Simulation summary

## SrLa2SnO6 in R-3
r2SCAN results
electron band mass: 0.53 m₀

## Pu2Ni2In in P4/mbm
r2SCAN results
remark: not the ground state
calculated band gap E$_g$: 0.0 eV

## MgHgSe$_2$ (magnesium mercury selenide) in Pmn2$_1$, orthorhombic, at 300 K
r2SCAN+rVV10 results
lattice thermal conductivity κ$_L$ in the a direction: 1.1 W/(m·K)
lattice thermal conductivity along [010]: 0.43 W/(m·K)
lattice thermal conductivity along the c axis: 0.70 W/(m·K)

## BiNb3(PO4)6 in R3
r2SCAN results
V$_{zz}$ at the Bi nucleus: 1.83 ×10²¹ V/m²
(V$_{xx}$ − V$_{yy}$)/V$_{zz}$ at the Bi site: 0.00
Bi NQCC (absolute value): 18.6 MHz
highest Bi NQR frequency: 3.11 MHz